HSE06+D3 run on UTeO6 in P21/c finished: volume of the unit cell (Z = 2) = 224.8 Å³
SevenNet-0+D3(BJ) (machine-learned potential) run on tellurium dioxide (TeO2) in Pmc21, no. 26 finished: cell volume (Z = 4) = 171.4 Å³
r²SCAN+rVV10 run on Na3VO3Se in R3c, no. 161 finished: cell volume V (hexagonal axes) = 781.0 Å³, number of atoms in the cell = 48
r2SCAN meta-GGA run on cadmium metasilicate (CdSiO3) in R-3, no. 148 finished: unit cell volume (hexagonal axes) = 312.3 Å³, number of formula units Z = 6
r2SCAN meta-GGA run on BaLa2CuS5 in I4/mcm, no. 140 finished: unit cell volume = 856.6 Å³, number of formula units Z = 4
HISS run on CaInSn in P63/mmc finished: conventional cell volume (6 atoms) = 160.9 Å³, volume per atom = 26.81 Å³
r2SCAN meta-GGA run on LaPdPt2Al2 in P-3m1, no. 164 finished: unit cell volume = 112.6 Å³, number of atoms in the cell = 6
r²SCAN+rVV10 run on Ag2CdSnSe3S in Cm, no. 8 finished: unit-cell volume (16 atoms) = 425.8 Å³
r2SCAN meta-GGA run on Ti2MnFeCo4 in P4/mmm, no. 123 finished: unit cell volume (Z = 1) = 99.68 Å³
DFT (PBEsol) run on MgH2CdO2Cl2 in P3m1, no. 156 finished: conventional cell volume = 110.2 Å³, number of formula units Z = 1
r²SCAN+rVV10 run on CuCoP in P4/nmm, no. 129 finished: unit cell volume (6 atoms) = 70.02 Å³, volume per atom = 11.67 Å³
DFT (PBEsol) run on HfAgZn in P4/nmm, no. 129 finished: unit cell volume = 103.8 Å³, number of formula units Z = 2, volume per atom = 17.31 Å³
DFT (PBEsol) run on CrFeIr2 in Pmm2 finished: unit-cell volume = 49.34 Å³, number of formula units Z = 1
DFT-LDA run on Ag4SnSb in P4mm finished: unit cell volume = 116.2 Å³, number of atoms in the cell = 6
MACE-MPA-0 (machine-learned potential) run on MoRh in Amm2, no. 38 finished: conventional cell volume (Z = 6) = 178.9 Å³, volume per atom = 14.91 Å³
HSE06 hybrid DFT run on Ga3AlPBi3 in Pmm2 finished: cell volume V = 229.6 Å³, number of atoms in the cell = 8